[PBEsol] Tl2PdClBr3 (Amm2) (remark: doubtful): orientationally averaged electronic relative permittivity εr,∞ = 4.674, isotropically averaged refractive index n(λ → ∞) = 2.162
[r2SCAN with HSE06 band edges] Sc5Sn3/GaAs (100) Schottky junction (remark: this method failed its lab check): Ec − EF at the interface = 0.41 eV, EF − Ev at the interface = 0.81 eV
[r2SCAN] Fe2Co (Cmmm): volume dependence of the magnetic moment, ∂ln m/∂ln V = 0.41, bulk modulus under hydrostatic loading = 198 GPa
[r2SCAN+rVV10] amorphous As0.4Te0.17Se0.43 (remark: a learned potential made the glass; its conductivities tend to be high): minimum thermal conductivity κ_min at 300 K from the Cahill model = 0.25 W/(m K), high-temperature k_min from the Cahill model = 0.25 W/(m K), longitudinal speed of sound = 2.15 km/s, transverse sound velocity = 1.14 km/s
[LDA] CsRbPdGe2 (P-6m2): compression modulus = 21 GPa
[AM05] BaTa2O6 (barium metatantalate) (P-31m): hole effective mass mh* harmonically averaged over directions = 1.078 m_e
[PET-MAD-S 1.6 (machine-learned potential)] YScGa2N4 (I-4m2) (remark: without LO-TO splitting): maximum zone-center phonon frequency (no LO-TO splitting) = 665 1/cm
[r2SCAN+rVV10] ordered GeSe0.5Te0.5 (R3m), ε_[1-100] = +1.5%, uniaxial: minimum optical phonon frequency ω_min at the Γ point (imaginary modes negative) = 52.11 1/cm
[GW (G₀W₀@PBE)] AgAuCl4 (silver tetrachloroaurate) (C2/m), ε_[001] = +1.5%, uniaxial: calculated bandgap energy = 2.6 eV
[r2SCAN] Ti2NiRu (P4/mmm): Im ε_inter at ħω = 0.5 eV = 77, Im ε_inter at ħω = 0.75 eV = 53, Im ε_inter at ħω = 1 eV = 29, Im ε_inter at ħω = 1.25 eV = 25, Im ε_inter at ħω = 1.5 eV = 21, Im ε_inter at ħω = 2 eV = 18
[r2SCAN+rVV10 with HSE06 band edges] SrN2O6 (110) [Pa-3]/KF (100) [Fm-3m] heterojunction, coincidence cell 2: hole barrier from SrN2O6 into KF = -0.0519 eV, electron barrier from KF into SrN2O6 = -2.67 eV
[r2SCAN with HSE06's shift] amorphous SiAlZrOxNy (Si:Al:Zr = 56:37:7, O:N = 94:6) (remark: a learned potential made the glass): calculated Tauc band gap = 5.659 eV, refractive index at 633 nm = 1.644
[r2SCAN] Mg3(BO3)2 (trimagnesium diborate) (Pnnm): hole effective mass along a = 2.2 m_e, c-axis hole mass mh,c = 8.9 m_e, hole effective mass along the b axis = 16 m_e
[r2SCAN] TmRhSn (P-62m): unscreened intraband plasma energy = 3.45 eV, minimum unscreened plasma energy over polarizations = 3.01 eV, lowest plasmon excitation energy = 15.41 eV, opaque-surface solar absorptance α_sol = 50 %, daylight transmittance of a 10 nm film = 26 %, energy width ΔE of the hyperbolic window = 0.00 eV
[HSE06] (100)-oriented Ba3AsN surface (C2/m), outermost layer BaAs, subsurface 2 Ba, from the bulk band edges: surface electron affinity (EA) = 1.5 eV
[r2SCAN+rVV10] monolayer WS2 on Pt(110): unrelaxed interfacial cleavage energy = 1.65 J/m^2, vertical distance between the monolayer and the surface = 2.19 Å, WF of the contact = 5.41 eV, ΔE_vac on adding the sheet = -0.625 eV
[r2SCAN+U] double perovskite bismuth iron chromium oxide: Pugh's ratio B/G = 2.16, longitudinal wave speed cL = 4.90 km/s, S-wave velocity VS = 2.62 km/s, average elastic wave velocity vm = 2.93 km/s, Debye temperature θD = 378 K, minimum lattice thermal conductivity = 1.1 W/(m K)
[r2SCAN] ordered Mg0.25Hg0.75S0.5Se0.5 (R3m), (0001)-plane biaxial strain: -2%: strain energy = 6.132 meV/atom, avg. in-plane stress (+ = tension) = -1.794 GPa
[LDA] CdSiP2 (I-42d) (remark: the highest polar mode's): TO phonon frequency at Γ = 482 1/cm
[HSE06] InGaZnO4 (indium gallium zinc oxide) (P2/m), Sn_In center, ordered alloy structure: magnetic moment (q = +1) = 0 μ_B
[r2SCAN] Mg3Pd2Ga (Fd-3m): stiffness matrix element C11 = 165 GPa, stiffness matrix element C12 = 53.6 GPa, stiffness matrix element C44 = 35.1 GPa
[r2SCAN] khatyrkite (copper dialuminide): Cu RMS displacement per axis at 298 K = 0.079 Å, Al RMS displacement per axis at 298 K = 0.093 Å
[r2SCAN with HSE06 band edges] Be2SnGeP4 (I-4), Sn on Ge's site, in the growth that favours it most: defect formation energy at the valence band maximum (q = 0) = 0.02 eV
[LDA+U] MnTiBr6 (R-3): net magnetization = 0.6 μB/atom
[PBEsol] Zr2NbRh2 (Immm): formation energy from the elements = -0.5 eV per atom
[rSCAN] TlPbTeCl (R3m): me* = 0.21 m_e
[r2SCAN + SOC] BaSrZrSnO6 (F-43m), positive charge carriers (holes): Seebeck coefficient at 600 K and a carrier concentration of 1e+18 cm⁻³ = 807 μV K⁻¹, Seebeck coefficient at 600 K and a carrier concentration of 1e+19 cm⁻³ = 609 μV K⁻¹, Seebeck coefficient at 600 K and a carrier concentration of 1e+20 cm⁻³ = 410 μV K⁻¹, Seebeck coefficient at 600 K and a carrier concentration of 1e+21 cm⁻³ = 214 μV K⁻¹
[r2SCAN] LaPd8In2 (C2/m): electronic DOS at the Fermi energy = 0.39 per eV per atom
[r2SCAN+U] CaCu3Ga2Ru2O12 (Pn-3): calculated minimum vertical gap between the valence and conduction bands = 1.07 eV
[r2SCAN+U] ZnGaCrO4 (Imma): size of the Ga NMR quadrupolar coupling CQ = 7.69 MHz, max. NQR freq. (Ga) = 3.86 MHz, chromium electric field gradient (Vzz) = -0.81 ×10²¹ V/m², Cr quadrupolar asymmetry parameter ηQ = 0.64, size of the Cr NMR quadrupolar coupling CQ = 2.92 MHz, max. NQR freq. (Cr) = 1.56 MHz
[SOGGA] Cs2Hg2Br2I3Cl (Pm), +1.6% uniaxial strain along [001] (remark: doubtful: the cell may not be fully relaxed): me* = 0.54 m_e
[r2SCAN+U+rVV10] NaV2Cl8 (C2/m): calculated band gap of the insulating spin channel = 4.20 eV